Simulation summary

At the r2SCAN meta-GGA level, Co1 Ge2 Hf2 in #12 shows a density of electronic states at ε_F of 0.56 per eV per atom.
At the r2SCAN+rVV10 level, Ca(SCN)2·4H2O in P3221 shows a calculated minimum direct energy gap of 4.81 eV.
At the r2SCAN meta-GGA level, Cu1 Pt1 Ta1 in #40 shows a net spin moment of 0.0 Bohr magnetons per atom.
According to r2SCAN meta-GGA, Ag3 Ni2 O4 in #194 has a net spin moment of 0.2 Bohr magnetons per atom.
According to r2SCAN meta-GGA, HfPt5Au2 in I4/mmm has an electric field gradient V_zz at Hf of -5.06 ×10²¹ V/m², a η_Q(Hf) of 0.00, an unsigned quadrupole coupling constant (QCC) of Hf of 412 MHz and a highest-frequency Hf NQR line of 88.3 MHz.
At the r2SCAN+rVV10 level, Ag1 La2 Sc1 Te5 in #36 shows a scandium 3d band centre (filled states only, valence band top at zero) of -2.52 eV, a number of 5s electrons per tellurium atom in filled states of 1.7, a tellurium 5s band centre (filled states only, valence band top at zero) of -11.22 eV, a number of 5p electrons per tellurium atom in filled states of 4.6 and a tellurium 5p band centre (filled states only, valence band top at zero) of -2.78 eV.
According to r2SCAN+U, Mn1 Nb1 O6 Sr2 in #87 has a basal-plane hole effective mass of 0.51 mₑ.
According to r2SCAN meta-GGA, B4 Mg1 O7(100) surface in #63 (top layer O, then B) has a filled surface-state level above E_v of 1.27 eV, an unoccupied surface-state depth (E_c − E_ss) of 0.49 eV and an average surface stress (f_xx + f_yy)/2 (positive in tension) of 2.3 N/m.